crystal & space group & case & method & remark & result \\
\hline
2H-SiC & - & As replacing Si, at the chemical potential limit most favorable to the defect & r2SCAN with HSE06 band edges & further charges may be stable & formation energy in the +1 charge state with the Fermi level at the valence band maximum 0.22 eV; formation energy in the 0 charge state with the Fermi level at the valence band maximum 3.34 eV \\
Bi₂CuSbO₆ & P2₁/c & Bi on the Cu site, at the chemical potential limit most favorable to the defect & r2SCAN with HSE06 band edges & further charges may be stable & formation energy in the +2 charge state with the Fermi level at the valence band maximum -1.20 eV; formation energy in the +1 charge state with the Fermi level at the valence band maximum 0.62 eV; formation energy in the 0 charge state with the Fermi level at the valence band maximum 2.29 eV \\
BaGaSnH & P3m1 & H interstitial, in equilibrium with the host's decomposition products & r2SCAN with HSE06 band edges & further charges may be stable & formation energy in the +1 charge state with the Fermi level at the valence band maximum 0.37 eV; formation energy in the -1 charge state with the Fermi level at the valence band maximum 1.85 eV \\
BiSbTe₃ & P2/m & F replacing Te, 1e site at (0.5, 0.5, 0), most favorable growth conditions for the defect & r2SCAN+rVV10 with HSE06 band edges & - & formation energy in the +1 charge state with the Fermi level at the valence band maximum 0.93 eV; formation energy in the -1 charge state with the Fermi level at the valence band maximum 1.81 eV \\
beta-Si₃N₄ & - & S replacing N, position 2c, fractional coordinates 1/3, 2/3, 0.25, growth conditions minimizing the defect's E_f & r2SCAN with HSE06 band edges & - & formation energy in the +1 charge state with the Fermi level at the valence band maximum 0.21 eV; formation energy in the 0 charge state with the Fermi level at the valence band maximum 4.34 eV; formation energy in the -1 charge state with the Fermi level at the valence band maximum 8.11 eV \\
tilasite (CaMg(AsO₄)F) & - & Si replacing As, at the chemical potential limit most favorable to the defect & r2SCAN with HSE06 band edges & further charges may be stable & formation energy in the 0 charge state with the Fermi level at the valence band maximum 1.88 eV; formation energy in the -1 charge state with the Fermi level at the valence band maximum 3.44 eV \\
Ba(AsF₆)₂ & P1 & As interstitial, at the chemical potential limit most favorable to the defect & r2SCAN+rVV10 with HSE06 band edges & further charges may be stable & formation energy in the +3 charge state with the Fermi level at the valence band maximum -7.53 eV; formation energy in the +2 charge state with the Fermi level at the valence band maximum -4.11 eV; formation energy in the +1 charge state with the Fermi level at the valence band maximum -2.50 eV \\
ordered Mg₀.₁₂₅Zn₀.₈₇₅O & P3m1 & O interstitial, at the chemical potential limit most favorable to the defect & r2SCAN with HSE06 band edges & further charges may be stable & formation energy in the +1 charge state with the Fermi level at the valence band maximum 2.12 eV; formation energy in the 0 charge state with the Fermi level at the valence band maximum 2.91 eV; formation energy in the -1 charge state with the Fermi level at the valence band maximum 5.50 eV; formation energy in the -2 charge state with the Fermi level at the valence band maximum 7.94 eV \\
Ge3N4 & P31c & Si on N's site, site 6c at 0.0 0.68 0.04, in equilibrium with the phases into which the crystal would decompose & r2SCAN with HSE06 band edges & - & formation energy in the +1 charge state with the Fermi level at the valence band maximum 5.03 eV; formation energy in the 0 charge state with the Fermi level at the valence band maximum 7.10 eV; formation energy in the -1 charge state with the Fermi level at the valence band maximum 9.34 eV \\
beta-KBiS₂ & - & Bi on the K site, at the chemical potential limit most favorable to the defect & r2SCAN+rVV10 with HSE06 band edges & further charges may be stable & formation energy in the +2 charge state with the Fermi level at the valence band maximum -2.74 eV; formation energy in the +1 charge state with the Fermi level at the valence band maximum -0.61 eV; formation energy in the 0 charge state with the Fermi level at the valence band maximum 1.52 eV \\
Al2Si2O7 & C2/c & Al on Si's site, in the growth that favours it most & r2SCAN with HSE06 band edges & - & formation energy in the +1 charge state with the Fermi level at the valence band maximum 2.36 eV; formation energy in the 0 charge state with the Fermi level at the valence band maximum 2.22 eV; formation energy in the -1 charge state with the Fermi level at the valence band maximum 3.88 eV \\
NaBH4 & P42/nmc & Ge on B's site, in equilibrium with the phases into which the crystal would decompose & r2SCAN with HSE06 band edges & - & formation energy in the +1 charge state with the Fermi level at the valence band maximum -1.20 eV; formation energy in the 0 charge state with the Fermi level at the valence band maximum 3.97 eV; formation energy in the -1 charge state with the Fermi level at the valence band maximum 8.89 eV \\
ordered Sn₀.₈₇₅Ge₀.₁₂₅O₂ & Immm & N replacing O, 8l site at (0, 0.19, 0.38), under the defect's most favorable growth conditions & r2SCAN with HSE06 band edges & further charges may be stable & formation energy in the 0 charge state with the Fermi level at the valence band maximum 2.64 eV; formation energy in the -1 charge state with the Fermi level at the valence band maximum 5.18 eV \\
scheelite-type BaMoO₄ & - & C replacing O, at the chemical potential limit most favorable to the defect & r2SCAN with HSE06 band edges & further charges may be stable & formation energy in the +3 charge state with the Fermi level at the valence band maximum -4.33 eV; formation energy in the +2 charge state with the Fermi level at the valence band maximum -1.86 eV; formation energy in the +1 charge state with the Fermi level at the valence band maximum 1.09 eV; formation energy in the 0 charge state with the Fermi level at the valence band maximum 4.54 eV; formation energy in the -1 charge state with the Fermi level at the valence band maximum 8.47 eV; formation energy in the -2 charge state with the Fermi level at the valence band maximum 12.81 eV \\
wurtzite-stannite Cu₂CdGeS₄ & - & Cd on the Cu site, at the chemical potential limit most favorable to the defect & r2SCAN with HSE06 band edges & further charges may be stable & formation energy in the +1 charge state with the Fermi level at the valence band maximum -0.23 eV; formation energy in the 0 charge state with the Fermi level at the valence band maximum 1.42 eV \\
orthorhombic Ru₂Ge₃ & - & In replacing Ge, Wyckoff position 8d at (0.13, 0.4, 0.4), chemical potential limit that minimizes the defect formation energy & r2SCAN with HSE06 band edges & - & formation energy in the 0 charge state with the Fermi level at the valence band maximum 0.81 eV; formation energy in the -1 charge state with the Fermi level at the valence band maximum 0.81 eV \\
Cu₂CdSiSe₂S₂ & C2 & F replacing S, at the chemical potential limit most favorable to the defect & r2SCAN with HSE06 band edges & - & formation energy in the +1 charge state with the Fermi level at the valence band maximum 0.55 eV; formation energy in the 0 charge state with the Fermi level at the valence band maximum 2.37 eV; formation energy in the -1 charge state with the Fermi level at the valence band maximum 3.72 eV \\
Cd4Te3S & Pmm2 & N on S's site, in the growth that favours it most & r2SCAN+rVV10 with HSE06 band edges & - & formation energy in the 0 charge state with the Fermi level at the valence band maximum 3.25 eV; formation energy in the -1 charge state with the Fermi level at the valence band maximum 3.29 eV \\
MgS₂O₇ & P1̄ & O interstitial, at the chemical potential limit most favorable to the defect & r2SCAN with HSE06 band edges & - & formation energy in the +1 charge state with the Fermi level at the valence band maximum 1.84 eV \\
Cu2CdGeTe2Se2 & C2 & F on Se's site, in the growth that favours it most & r2SCAN+rVV10 with HSE06 band edges & - & formation energy in the +1 charge state with the Fermi level at the valence band maximum 1.18 eV; formation energy in the -1 charge state with the Fermi level at the valence band maximum 1.92 eV \\
Bi₂O₃ & P2₁/c & F replacing O, 4e site at (0.22, 0.56, 0.57), most favorable growth conditions for the defect & r2SCAN with HSE06 band edges & further charges may be stable & formation energy in the +1 charge state with the Fermi level at the valence band maximum -1.69 eV \\
C₆H₄Ag₂N₈ & Pna2₁ & N vacancy, Wyckoff position 4a at (0.15, 0.28, 0.47), chemical potentials set by the host's decomposition phases & r2SCAN+rVV10 with HSE06 band edges & further charges may be stable; Its formation energy is below zero at every Fermi level, so either the crystal takes up this defect in bulk, or a competing phase that would limit it isn't listed & formation energy in the +1 charge state with the Fermi level at the valence band maximum -2.56 eV; formation energy in the 0 charge state with the Fermi level at the valence band maximum -0.65 eV \\
Rb2PbO3 & Pnma & O vacancy, site 8d at 0.01 0.12 0.73, in the growth that favours it most & r2SCAN with HSE06 band edges & further charges may be stable & formation energy in the +2 charge state with the Fermi level at the valence band maximum -1.90 eV; formation energy in the +1 charge state with the Fermi level at the valence band maximum -0.57 eV; formation energy in the 0 charge state with the Fermi level at the valence band maximum 1.02 eV \\
BaSr₂MgSi₂O₈ & P3̄m1 & Co replacing Mg, at the chemical potential limit most favorable to the defect & r2SCAN with HSE06 band edges & further charges may be stable & formation energy in the +1 charge state with the Fermi level at the valence band maximum -1.28 eV; formation energy in the 0 charge state with the Fermi level at the valence band maximum 0.31 eV; formation energy in the -1 charge state with the Fermi level at the valence band maximum 4.89 eV \\